| Crystal | Symmetry | Case | Method | AMSET thermopower at 600 K for 10¹⁹ cm⁻³ hole doping [μV K⁻¹] | Maximum p-type power factor at 600 K from AMSET [μW/(cm K²)] | AMSET best-axis power factor S²σ at optimal hole doping at 600 K [μW/(cm K²)] | AMSET p-type PF_best/PF_worst at 600 K and the optimal doping for the best axis | Maximum p-type thermoelectric figure of merit at 600 K (assumed κL) |
|---|---|---|---|---|---|---|---|---|
| Tl2SeS | Fmmm, no. 69 | temperature: 600, bands: hse06, carriers: holes, doping: 19 | AMSET without the carriers' screening of phonons (r2SCAN's bands fitted to HSE06's, with spin-orbit coupling) | 306 | 3.4 | 6.4 | 3.7 | 0.17 |
| BiGeTe3 | R-3, no. 148 | temperature: 600, bands: hse06, carriers: holes, doping: 19 | AMSET without the carriers' screening of phonons (r2SCAN's bands fitted to HSE06's, with spin-orbit coupling) | 434 | 15.4 | 17.4 | 1.5 | 0.66 |